First-principles data

[PET-OMAD-S (machine-learned potential)] orthorhombic NbZr₂ScC₄ in Imma: volume of the conventional unit cell = 386.2 Å³, number of atoms in the cell = 32
[MACE-MPA-0 (machine-learned potential)] rhombohedral HgPbSe₂ in R3̄m: volume of the conventional unit cell (hexagonal axes, 12 atoms) = 322.6 Å³
[PBE] double perovskite WCuSr₂O₆: volume of the conventional unit cell (Z = 2) = 256.0 Å³
[rev-vdW-DF2] TaMoCN in Cm: volume of the conventional unit cell (Z = 2) = 85.24 Å³, volume per atom = 10.65 Å³
[r2SCAN] hexagonal Al₂₆UB₅₄ in P6/mmm: volume of the conventional unit cell (81 atoms) = 703.1 Å³
[PBE] cubic InGaLi₂I₆ in Fm3̄m: volume of the conventional unit cell = 1688 Å³, number of formula units Z = 4
[SOGGA11] Ca2RhAgN in P4/mmm: volume of the conventional unit cell = 100.7 Å³, number of atoms in the cell = 5, volume per atom = 20.14 Å³
[HSE06] Ta2NbN3 in P63/mmc: volume of the conventional unit cell = 127.7 Å³, number of atoms in the cell = 12
[PET-OMat-S (machine-learned potential)] orthorhombic In₂Ti₃ZrHf₂ in Fmmm: volume of the conventional unit cell = 642.9 Å³, number of formula units Z = 4
[r2SCAN+rVV10] monoclinic PbS₃ in P2₁/m: volume of the conventional unit cell = 203.4 Å³, number of formula units Z = 2
[EAM (force field)] gamma AlTi: volume of the conventional unit cell (Z = 1) = 34.78 Å³
[r2SCAN] cubic SnCuNi₂ in F4̄3m: volume of the conventional unit cell = 208.8 Å³, number of formula units Z = 4
[SCAN] rhombohedral HfSc₂MgO₆ in R3: volume of the conventional unit cell (hexagonal axes, Z = 3) = 344.2 Å³, volume per atom = 11.47 Å³
[PBEsol] hexagonal GaAuSc in P6̄2m: volume of the conventional unit cell = 161.1 Å³, number of formula units Z = 3, volume per atom = 17.90 Å³
[r2SCAN] orthorhombic CoMoB₄ in Pmma: volume of the conventional unit cell (Z = 2) = 103.2 Å³
[r2SCAN+D3(BJ)-ATM] tetragonal TiCdK₂O₄ in I4̄: volume of the conventional unit cell (16 atoms) = 271.7 Å³